Task: estimate the DFT-PBEsol result for the iron sesquioxide (0001) surface (R-3c) (6.6 Å film).
Answer: density of states within about 0.2 eV of the Fermi level 0.788 states/eV per atom, spin polarisation near the Fermi level -92.67 % and largest spin moment on one atom 3.445 μB

Q: What does DFT-PBE give for NbSeTe (P-6m2)?
A: The density of states within about 0.2 eV of the Fermi level is 1.015 states/eV per atom.